Computed values

| Formula | Space group | Functional | Electron DOS effective mass [m_e] | Conduction band effective density of states Nc at 300 K [cm⁻³] | Energy offset of the second conduction band from the first [eV] | Valence-band hole effective mass [m_e] | Effective hole mass for density of states calculations [m_e] | Effective DOS Nv (T = 300 K) [cm⁻³] |
|---|---|---|---|---|---|---|---|---|
| Tl9SmTe6 | I4/m, no. 87 | r2SCAN+rVV10 | 0.37 | 5.7e+18 | 0.46 | 0.35 | 0.35 | 5.1e+18 |
| RbMgCl3 | P6_3/mmc, no. 194 | r2SCAN+rVV10 | 0.38 | 5.8e+18 | 0.26 | 1.9 | 1.7 | 5.7e+19 |
| Rb3AsO3S | P2_1/m, no. 11 | DFT-r2SCAN | 0.44 | 7.3e+18 | 1.07 | 14 | 14 | 1.3e+21 |
| Cs2LiYF6 | Fm-3m, no. 225 | DFT-r2SCAN | 0.48 | 8.3e+18 | 0.15 | 7.4 | 26 | 3.3e+21 |